According to MACE-MPA-0 (machine-learned potential), ZnIn₂GeO₆ (P6̄m2, No. 187) (remark: without LO-TO splitting) has a highest phonon wavenumber at q = 0 (without LO–TO splitting) of 727 cm-1.